Computed values

Cu4O(PO4)2 (space group Pnma) / r2SCAN / maximum phonon frequency 1246 cm^-1 / frequency of the uppermost LO branch as q → 0 1246 cm^-1 / first moment of the normalized phonon density of states 439 cm^-1 / Debye temperature θ_D from the average phonon frequency 842 K / largest phonon DOS gap 277 cm^-1 / ZPE 81.6 meV/atom
wadeite-type K2TiSi3O9 / r2SCAN / maximum phonon frequency 1166 cm^-1
RbVF4·2H2O (space group C2/c) / r2SCAN+U / maximum phonon frequency 3359 cm^-1 / frequency of the uppermost LO branch as q → 0 3359 cm^-1 / first moment of the normalized phonon density of states 763 cm^-1 / Debye temperature θ_D from the average phonon frequency 1463 K / largest phonon DOS gap 1539 cm^-1 / ZPE 141.9 meV/atom
FeGaSbO6 (space group C2/c) / r2SCAN+U (remark: may be too low, without LO-TO splitting) / maximum phonon frequency 748 cm^-1
BaZn5 (space group Cmcm) / r2SCAN / maximum phonon frequency 237 cm^-1 / first moment of the normalized phonon density of states 122 cm^-1 / Debye temperature θ_D from the average phonon frequency 234 K / largest phonon DOS gap 0 cm^-1 / ZPE 22.7 meV/atom / specific heat at constant volume at 298 K 0.312 J g⁻¹ K⁻¹
TiNb3O6 (space group R-3) / r2SCAN+U / maximum phonon frequency 753 cm^-1 / frequency of the uppermost LO branch as q → 0 753 cm^-1 / first moment of the normalized phonon density of states 368 cm^-1 / Debye temperature θ_D from the average phonon frequency 706 K / largest phonon DOS gap 38 cm^-1 / ZPE 68.4 meV/atom
Sr2LaBiO6 (space group P21/c) / r2SCAN / maximum phonon frequency 625 cm^-1 / first moment of the normalized phonon density of states 264 cm^-1 / Debye temperature θ_D from the average phonon frequency 506 K / largest phonon DOS gap 82 cm^-1 / ZPE 49.1 meV/atom / specific heat at constant volume at 298 K 0.343 J g⁻¹ K⁻¹
BiAlS3 (space group P2_1/c) / r2SCAN+rVV10 / maximum phonon frequency 460 cm^-1 / frequency of the uppermost LO branch as q → 0 460 cm^-1 / first moment of the normalized phonon density of states 219 cm^-1 / Debye temperature θ_D from the average phonon frequency 421 K / largest phonon DOS gap 0 cm^-1 / ZPE 40.8 meV/atom
Sr2MnSi2O7 (space group P-42_1m) / r2SCAN+U / maximum phonon frequency 1064 cm^-1 / frequency of the uppermost LO branch as q → 0 1061 cm^-1 / first moment of the normalized phonon density of states 410 cm^-1 / Debye temperature θ_D from the average phonon frequency 786 K / largest phonon DOS gap 169 cm^-1 / ZPE 76.2 meV/atom
tetragonal Y2Ge2O7 / r2SCAN / maximum phonon frequency 896 cm^-1 / frequency of the uppermost LO branch as q → 0 896 cm^-1 / first moment of the normalized phonon density of states 378 cm^-1 / Debye temperature θ_D from the average phonon frequency 726 K / largest phonon DOS gap 121 cm^-1 / ZPE 70.4 meV/atom
RbMgCl3 (space group P63/mmc) / r2SCAN+rVV10 / maximum phonon frequency 375 cm^-1 / first moment of the normalized phonon density of states 155 cm^-1 / Debye temperature θ_D from the average phonon frequency 297 K / largest phonon DOS gap 13 cm^-1 / ZPE 28.8 meV/atom / specific heat at constant volume at 298 K 0.543 J g⁻¹ K⁻¹
MgIrF6 (space group R-3) / r2SCAN / maximum phonon frequency 664 cm^-1 / frequency of the uppermost LO branch as q → 0 664 cm^-1 / first moment of the normalized phonon density of states 303 cm^-1 / Debye temperature θ_D from the average phonon frequency 581 K / largest phonon DOS gap 21 cm^-1 / ZPE 56.3 meV/atom
Gd2Hf2O7 (space group Fd-3m) / r2SCAN / maximum phonon frequency 794 cm^-1 / first moment of the normalized phonon density of states 315 cm^-1 / Debye temperature θ_D from the average phonon frequency 604 K / largest phonon DOS gap 79 cm^-1 / ZPE 58.6 meV/atom / specific heat at constant volume at 298 K 0.280 J g⁻¹ K⁻¹
Co2Pt2O7 (space group Fd-3m) / r2SCAN+U (remark: may be too low, without LO-TO splitting) / maximum phonon frequency 805 cm^-1
CoZr6Cl15 (space group Im-3m) / r2SCAN / maximum phonon frequency 345 cm^-1 / frequency of the uppermost LO branch as q → 0 345 cm^-1 / first moment of the normalized phonon density of states 184 cm^-1 / Debye temperature θ_D from the average phonon frequency 352 K / largest phonon DOS gap 22 cm^-1 / ZPE 34.2 meV/atom
BaAgScTe3 (space group P21/m) / r2SCAN+rVV10 / maximum phonon frequency 239 cm^-1 / frequency of the uppermost LO branch as q → 0 239 cm^-1 / first moment of the normalized phonon density of states 106 cm^-1 / Debye temperature θ_D from the average phonon frequency 203 K / largest phonon DOS gap 9 cm^-1 / ZPE 19.7 meV/atom
ordered Mg0.75Zn0.25O (space group Cm) / r2SCAN / maximum phonon frequency 702 cm^-1 / frequency of the uppermost LO branch as q → 0 702 cm^-1 / first moment of the normalized phonon density of states 384 cm^-1 / Debye temperature θ_D from the average phonon frequency 737 K / largest phonon DOS gap 0 cm^-1 / ZPE 71.5 meV/atom
BaSe (space group Pm-3m) / r2SCAN+rVV10 / maximum phonon frequency 171 cm^-1 / frequency of the uppermost LO branch as q → 0 171 cm^-1 / first moment of the normalized phonon density of states 91 cm^-1 / Debye temperature θ_D from the average phonon frequency 175 K / largest phonon DOS gap 0 cm^-1 / ZPE 16.9 meV/atom [experiment: BaSe (Fm-3m): zone-centre LO phonon 156 cm⁻¹]
Na2Si2O5 (space group P2_1/c) / r2SCAN / maximum phonon frequency 1172 cm^-1 / frequency of the uppermost LO branch as q → 0 1172 cm^-1 / first moment of the normalized phonon density of states 458 cm^-1 / Debye temperature θ_D from the average phonon frequency 879 K / largest phonon DOS gap 160 cm^-1 / ZPE 85.2 meV/atom
V4Zn5 (space group I4/mmm) / r2SCAN / maximum phonon frequency 306 cm^-1 / first moment of the normalized phonon density of states 182 cm^-1 / Debye temperature θ_D from the average phonon frequency 349 K / largest phonon DOS gap 0 cm^-1 / ZPE 33.8 meV/atom / specific heat at constant volume at 298 K 0.394 J g⁻¹ K⁻¹
Ca6InO8 (space group Fm-3m) / r2SCAN (remark: may be too low, without LO-TO splitting) / maximum phonon frequency 484 cm^-1
SnSiO3 (space group R-3) / r2SCAN+rVV10 / maximum phonon frequency 929 cm^-1 / frequency of the uppermost LO branch as q → 0 929 cm^-1 / first moment of the normalized phonon density of states 456 cm^-1 / Debye temperature θ_D from the average phonon frequency 874 K / largest phonon DOS gap 6 cm^-1 / ZPE 84.7 meV/atom
Cr2As (space group P4/nmm) / r2SCAN / maximum phonon frequency 279 cm^-1 / first moment of the normalized phonon density of states 170 cm^-1 / Debye temperature θ_D from the average phonon frequency 325 K / largest phonon DOS gap 0 cm^-1 / ZPE 31.5 meV/atom / specific heat at constant volume at 298 K 0.394 J g⁻¹ K⁻¹
Ru2O3F3 (space group R-3) / r2SCAN (remark: may be too low, without LO-TO splitting) / maximum phonon frequency 793 cm^-1